r2SCAN meta-GGA predicts that Pt2GaBi [P21/m] has an electrons per atom (filled shells, Bi 6s) of 1.8, a band centre from the Fermi level (filled shells, Bi 6s) of -11.07 eV, an electrons per atom (filled shells, Bi 6p) of 3.0 and a band centre from the Fermi level (filled shells, Bi 6p) of -3.78 eV.

r2SCAN meta-GGA gives CuNi<sub>14</sub>Mo [P4/mmm] a states at the Fermi level per eV per atom of its element (Mo 4d) of 0.91, a states at the Fermi level per eV per atom of its element (Ni 3d) of 1.09 and a states at the Fermi level per eV per atom of its element (Cu 3d) of 0.27.

r2SCAN+rVV10 gives the single-layer GaSe/Rh(110) interface a unrelaxed work of separation of 1.235 J/m², a spacing of 2.248 Å and a work function of the contact of 4.518 eV.

r2SCAN meta-GGA gives Sr2P7Br [P213] a highest phonon frequency of 468 cm-1, a highest longitudinal phonon frequency at gamma of 468 cm-1, a mean phonon frequency of 225 cm-1, a Debye temperature of the mean phonon frequency of 433 K, a widest phonon gap of 83 cm-1 and a zero point energy of 41.9 meV/atom.

r2SCAN+rVV10 predicts that (C6H10N2)Cl2 [P-1] has a bulk over shear modulus of 2.87, a longitudinal sound speed of 4.56 km/s, a transverse sound speed of 2.22 km/s, a mean sound speed of 2.50 km/s, a Debye temperature of 351 K and a minimum lattice thermal conductivity of 1.1 W/(m K).

r2SCAN meta-GGA predicts that CuPtSr<sub>2</sub> [Amm2] has an interband ε2 (0.5 eV) of 15, an interband ε2 (0.75 eV) of 13, an interband ε2 (1 eV) of 14, an interband ε2 (1.25 eV) of 17, an interband ε2 (1.5 eV) of 15 and an interband ε2 (2 eV) of 13.

r2SCAN+rVV10 predicts that CdBaSb<sub>2</sub>(105) [I4/mmm] (terminated by half a plane of Sb over Cd) has a work function of 3.46 eV.

r2SCAN+rVV10 predicts that Tb<sub>2</sub>GeBr<sub>2</sub> [P-3m1] has a hole mass (in the ab plane) of 0.73 m_e and a hole mass (along c) of 15 m_e.

HSE06 hybrid DFT gives a neutral Zn vacancy (site 2 of 2) in MgIr4Zn2Ga [P4/mmm] (32-atom cell) a density of states within about 0.4 eV of the Fermi level of 0.370 states/eV per atom.

r2SCAN meta-GGA predicts that CaMg2 on AlN(10-10) has an interface energy of 1.53 J/m².

BEEF-vdW predicts that Cu<sub>7</sub>Ni<sub>3</sub> [C2/m] (+3% biaxial strain in the (010) plane, other dimensions held) has a density of states within about 0.2 eV of the Fermi level of 0.614 states/eV per atom.

r2SCAN meta-GGA gives ZrHf<sub>3</sub>As<sub>2</sub>P<sub>2</sub> [P3m1] a plasma frequency of 3.06 eV, a rms Fermi velocity of 5.32 ×10⁵ m/s, a resistivity times mean free path of 30.5 ×10⁻¹⁶ Ω m², a lowest plasma frequency of 2.36 eV, a highest plasma frequency of 3.35 eV and a resistivity times mean free path along best axis of 26.1 ×10⁻¹⁶ Ω m².

RPA@r2SCAN predicts that P<sub>2</sub>Te<sub>3</sub> [C2/m] has a formation energy of 0.22 eV/atom.

r2SCAN+rVV10 predicts that C<sub>18</sub>H<sub>48</sub>GeSi<sub>4</sub> [R3] has a band centre from the valence band top (filled shells, C 2p) of -3.95 eV, an electrons per atom (filled shells, H 1s) of 0.7 and a band centre from the valence band top (filled shells, H 1s) of -4.98 eV.

r2SCAN+rVV10 predicts that YSbSe<sub>4</sub> [P2<sub>1</sub>/m] has a volume of 27.8 Å³/atom.

r2SCAN meta-GGA predicts that Pd<sub>9</sub>Cr<sub>2</sub>Te [P4/mmm] has an electrons per atom (filled shells, Cr 3d) of 4.8, a band centre from the Fermi level (filled shells, Cr 3d) of -1.79 eV, an electrons per atom (filled shells, Pd 4d) of 9.3, a band centre from the Fermi level (filled shells, Pd 4d) of -2.76 eV, an electrons per atom (filled shells, Te 5s) of 1.8 and a band centre from the Fermi level (filled shells, Te 5s) of -12.40 eV.